According to DFT-r2SCAN, monoclinic CoNi3Pd in P2_1/m has a main component Vzz of the EFG tensor at Co of 2.27 ×10²¹ V/m², a ηQ(Co) of 0.31, a Co NQCC (absolute value) of 23.1 MHz, a highest ν_NQR(Co) of 4.90 MHz, a main component Vzz of the EFG tensor at Pd of -2.20 ×10²¹ V/m² and a ηQ(Pd) of 0.94.
At the TM level, a Bi-on-W substitution in tetragonal WGe2 (tungsten digermanide) in I4/mmm (1-in-9 replacement) shows a D(E) averaged from about 0.4 eV below to about 0.4 eV above EF of 0.299 states/eV per atom.
According to DFT-HSE06, triclinic Cu2HgSiS2TeSe in P1 (biaxial ε∥ = -4.5%, (001) plane) has an average volume per atom of 22 Å^3/atom.
According to DFT-PBEsol, trigonal Hf2TiPt9 in P-3m1 (biaxial ε∥ = -1.5%, (0001) plane) has a D(E) averaged from about 0.4 eV below to about 0.4 eV above EF of 0.442 states/eV per atom, a strain energy of 11.76 meV atom⁻¹ and a direction-averaged in-plane stress σip (positive for tension) of -8.392 GPa.
According to DFT-r2SCAN, monoclinic Zn2Ta2O7 in C2/c (remark: elastically unstable) has a calculated density of 6.76 g/cm^3.
According to r2SCAN+rVV10, monoclinic PtMoS4 in C2/m has a D(E) averaged from about 0.2 eV below to about 0.2 eV above EF of 0.499 states/eV per atom.
At the r2SCAN+rVV10 level, a neutral Cu vacancy in tetragonal Ag3CuIn4Te8 in P-4 (Cu-rich chemical potentials) shows a defect formation enthalpy ΔHf of 0.3 eV.
According to mBEEF, orthorhombic KLiO in Cmce has an average volume per atom of 15 Å^3/atom.
At the DFT-r2SCAN level, triclinic PbMgCd2TeSSe2 in P1 shows a static dielectric constant of 11.
According to PBEsol+DMFT, the (110) surface of VMnRuZn in F-43m (6.2 Å film) has a long-time d-shell moment in the paramagnet (maximum over sites) of 3.523 Bohr magnetons and a maximum short-time (τ = 0) d-shell moment of 3.664 Bohr magnetons.
At the DFT-r2SCAN level, orthorhombic CaZnO2 in Pnma shows a 11 component of the elastic stiffness tensor in Voigt notation of 182 GPa, a 12 component of the elastic stiffness tensor in Voigt notation of 57.5 GPa, a 13 component of the elastic stiffness tensor in Voigt notation of 30.0 GPa, a 22 component of the elastic stiffness tensor in Voigt notation of 255 GPa, a 23 component of the elastic stiffness tensor in Voigt notation of 74.5 GPa and a 33 component of the elastic stiffness tensor in Voigt notation of 242 GPa.
According to r2SCAN+rVV10, stannite Cu2HgSnTe4 has a formation energy of -0.2 eV per atom.
At the DFT-r2SCAN level, orthorhombic In2B2NAs3 in Amm2 (P = 6 GPa) shows an average volume per atom of 16 Å^3/atom.
At the r2SCAN+U level, monoclinic Mn3Fe2O8 in C2/m shows a magnetization of 0.086 T.
According to DFT-r2SCAN, 15R-zinc sulphide (biaxial ε∥ = +1.6%, (0001) plane) has a lattice strain perpendicular to the (0001) planes of -0.934 %.
According to DFT-r2SCAN, tetragonal ordered Ba0.5Sr0.5MgF4 in I-4 has a phonon free energy at 50 K of 46 meV atom⁻¹, a phonon free energy at 100 K of 43 meV atom⁻¹, a phonon free energy at 200 K of 28 meV atom⁻¹, a phonon free energy at 298 K of 4 meV atom⁻¹, a phonon free energy at 600 K of -111 meV atom⁻¹ and a phonon free energy at 1000 K of -320 meV atom⁻¹.
At the r2SCAN+U level, the (10-2) surface plane of monoclinic Ti3NbO8 in P2/m (O-terminated, with O and Ti3NbO4 beneath) shows a surface energy of 0.7 J m⁻².
According to r2SCAN+rVV10, rhombohedral Ca4LaY3Se8 in R-3m has an imaginary dielectric function ε2 (interband only) at 3 eV of 0.87 and an imaginary dielectric function ε2 (interband only) at 5 eV of 5.7.
According to DFT-r2SCAN, monoclinic Ba3Cu2Au4 in C2/m has a 46 component of the elastic stiffness tensor in Voigt notation of 2.4 GPa.
At the DFT-r2SCAN level, a-W0.3Ni0.25Ta0.2P0.25 (remark: a learned potential made the glass) shows a specific heat capacity in the harmonic approximation at 500 K of 0.212 J/(g K) and a specific heat capacity in the harmonic approximation at 600 K of 0.214 J/(g K).
According to HSE06+D3, TlLaI in R-3m has a calculated VBM–CBM gap of 0.5 eV.
At the DFT-r2SCAN level, Sc6TiIn5 in Cmmm shows a plasma frequency ωp of 2.17 eV, a Fermi-surface rms average of vF of 2.66 ×10⁵ m/s, a λ × ρ0 of 31.3 ×10⁻¹⁶ Ω m², a minimum plasma energy ħω_p of 1.98 eV, a maximum plasma energy ħω_p of 2.50 eV and a resistivity × MFP along the best axis of 25.3 ×10⁻¹⁶ Ω m².
At the DFT-r2SCAN level, berlinite (aluminium phosphate) in P3_121 (at 600 kelvin) shows a third- to second-order force ratio F3/F2 in percent at classical thermal displacements of 18.
At the DFT-r2SCAN level, Ti6Nb3Au in P21/m shows a formation energy of -0.1 eV per atom.